[PET-OMat-S (machine-learned potential)] BaPd2Sb2 (P4/nmm): volume of the conventional unit cell (10 atoms) = 250.5 Å³, volume per atom = 25.05 Å³